{"compound": "Al₃SbO₆", "space_group": "Cmc2₁, no. 36", "method": "r2SCAN", "volume of the unit cell (Z = 12) [Å³]": 1394}